Simulation summary

Crystal	Symmetry	Functional	Remark	Formation energy per atom [eV per atom]
Pd13Cu2	P-1, no. 2	r2SCAN	-	0.0
NiPd3Cu2Sn2	Pmmm, no. 47	r2SCAN+rVV10	-	-0.3
BaZnCuSi	R3m, no. 160	MS-B86bl	-	-0.2
ScWCr	Imma, no. 74	r2SCAN	doubtful: it includes the strain energy of another functional's geometry	0.2
YbZnPb	P6_3mc, no. 186	r2SCAN	-	-0.5
Cs4Cu2Cd5S8	Pban, no. 50	r2SCAN	-	-1.0
AlIn5P4Sb2	Cm	HSE06	doubtful: it includes the strain energy of another functional's geometry	-0.3
MgTi2Ta	P4/mmm, no. 123	r2SCAN	-	0.1
Rb4Ge(P2Se6)2	Pca2_1, no. 29	vdW-DF-cx	-	-0.5
Ba2CaPd4Bi3	P-4m2, no. 115	r2SCAN+rVV10	-	-0.8
Cs4Na4Tl4BiSb3	R3m, no. 160	SOGGA	doubtful: it includes the strain energy of another functional's geometry	-0.2
ZnPbAsSb	Cc, no. 9	BEEF-vdW	doubtful: it includes the strain energy of another functional's geometry	0.0
BeGeN2	I-42d, no. 122	optPBE-vdW	-	-0.7
Ga5PSb4	Imm2, no. 44	PBEsol	-	-0.1
Ir2TiGa	Fm-3m, no. 225	PBEsol	-	-0.7
Pd2CuAuZn	Cmcm	r2SCAN	-	-0.3